Simulation summary

formula  space group  case  functional  remark  result
Fe0.25Al0.75F3  R-3c  random alloy  r2SCAN+U  -  mixing enthalpy ΔH_mix 11.3 meV/atom; mixing enthalpy interaction parameter 0.241 eV per shared site; net spin magnetic moment per atom 0.00 μB/atom; ρ_calc 3.39 g cm⁻³; relative volume deviation from Vegard's law -0.6 %
CaPt3.8Zn1.2  No. 191  configurationally random alloy  r2SCAN  -  mixing enthalpy ΔH_mix -182.6 meV/atom; mixing enthalpy interaction parameter -1.201 eV per shared site; ρ_calc 13.35 g cm⁻³; relative volume deviation from Vegard's law -0.2 %
Ni0.5Co1.5B  No. 140  configurationally random alloy  r2SCAN  -  mixing enthalpy ΔH_mix 20.4 meV/atom; mixing enthalpy interaction parameter 0.163 eV per shared site; net spin magnetic moment per atom 0.71 μB/atom; ρ_calc 8.27 g cm⁻³; relative volume deviation from Vegard's law 0.3 %
SrHf0.875Sn0.125O3  I4/mcm  random alloy  r2SCAN  The cell didn't keep the structure that is given, since the atoms of one kind of site moved 0.33 Å together, so its values are those of a distorted form  mixing enthalpy ΔH_mix -6.5 meV/atom; mixing enthalpy interaction parameter -0.297 eV per shared site; ρ_calc 7.47 g cm⁻³; relative volume deviation from Vegard's law 0.0 %
GdFe0.5Ni0.5O3  No. 62  configurationally random alloy  r2SCAN+U  -  mixing enthalpy ΔH_mix 14.8 meV/atom; mixing enthalpy interaction parameter 0.297 eV per shared site; net spin magnetic moment per atom 2.00 μB/atom; ρ_calc 7.75 g cm⁻³; relative volume deviation from Vegard's law 0.5 %
Ca0.5Ni0.5Nb2O6  No. 60  configurationally random alloy  r2SCAN+U  -  mixing enthalpy ΔH_mix 19.3 meV/atom; mixing enthalpy interaction parameter 0.696 eV per shared site; net spin magnetic moment per atom 0.11 μB/atom; ρ_calc 5.10 g cm⁻³; relative volume deviation from Vegard's law 0.8 %
Mo0.125In0.875N  No. 186  configurationally random alloy  r2SCAN  -  mixing enthalpy ΔH_mix 77.7 meV/atom; mixing enthalpy interaction parameter 1.420 eV per shared site; net spin magnetic moment per atom 0.14 μB/atom; ρ_calc 6.77 g cm⁻³; relative volume deviation from Vegard's law 2.6 %
TiGa0.25Al0.75  No. 123  configurationally random alloy  r2SCAN  -  mixing enthalpy ΔH_mix -0.4 meV/atom; mixing enthalpy interaction parameter -0.004 eV per shared site; net spin magnetic moment per atom 0.00 μB/atom; ρ_calc 4.46 g cm⁻³; relative volume deviation from Vegard's law -0.1 %